Computed values

[r²SCAN] HfTi2PdNi3P4 [Pm]: volume of the conventional unit cell = 155.7 Å³, number of formula units Z = 1, volume per atom = 14.16 Å³
[r2SCAN+D3(BJ)] carbon ditelluride [Cmce]: unit-cell volume = 410.0 Å³, number of formula units Z = 4, volume per atom = 34.17 Å³
[r²SCAN] ordered Sn0.4Ge0.3Si0.3 [R3m]: volume of the conventional unit cell (hexagonal axes, 30 atoms) = 799.3 Å³
[PBE] rock-salt indium mononitride: cell volume (Z = 4) = 104.3 Å³
[PBE] Ta2WCN2 [P3m1]: cell volume (Z = 1) = 64.99 Å³
[r²SCAN] SrInSn [P63/mmc]: unit-cell volume = 379.0 Å³, number of atoms in the cell = 12
[r²SCAN] lanthanum copper oxyselenide [P4/nmm]: unit-cell volume (8 atoms) = 145.1 Å³
[r²SCAN] Ti4C2PS [P-6m2]: cell volume V (Z = 1) = 100.2 Å³